DFT results

HSE gives In5SnSb3Te (P1) a calculated minimum direct energy gap of 0.30 eV.
r²SCAN gives orthorhombic Ca1 Cu1 S1 Sc1 Te2 (Cmcm) a calculated minimum direct energy gap of 0.82 eV and a calculated band gap including spin-orbit coupling of 0.39 eV.
HSE predicts that monoclinic Au1 La1 S2 (Pc) has a calculated minimum direct energy gap of 2.80 eV, a calculated band gap including spin-orbit coupling of 2.46 eV and a calculated direct band gap with SOC of 2.64 eV.
HSE gives triclinic Cl8 H2 Li1 Pu1 (P-1) a calculated minimum direct energy gap of 2.37 eV.
HSE gives monoclinic I1 Pa1 S4 (P21/m) a calculated minimum direct energy gap of 1.92 eV, a calculated band gap including spin-orbit coupling of 1.67 eV and a calculated direct band gap with SOC of 1.74 eV.
HSE predicts that monoclinic K2 Pb2 S1 Te2 (C2/m) has a calculated minimum direct energy gap of 1.54 eV, a calculated band gap including spin-orbit coupling of 0.71 eV and a calculated direct band gap with SOC of 1.08 eV.
HSE predicts that monoclinic F5 Rh1 Zn1 (C2/c) has a calculated minimum direct energy gap of 3.23 eV and a calculated band gap including spin-orbit coupling of 3.22 eV.
HSE predicts that RbK2LuV2O8 (P-3m1) has a calculated minimum direct energy gap of 5.12 eV and a calculated band gap including spin-orbit coupling of 4.96 eV.